- Ga in place of Ge at the interface of NiGe(212) on Ge(001), 1.55×10¹⁴ per cm²: HSE06 hybrid DFT (remark: a coarse k-mesh; an idealized interface; the same calculation in r2SCAN failed its lab check) shift of the electron barrier (doped less clean) 0.02 eV
- N_Si substitutional impurity at the Ti5Si3(10-11)∥Si(001) interface, 1.69×10¹⁴ atoms/cm²: HSE06 hybrid DFT (remark: another sort of site lies lower; an idealized interface; the same calculation in r2SCAN failed its lab check) shift of the electron barrier (doped less clean) 0.01 eV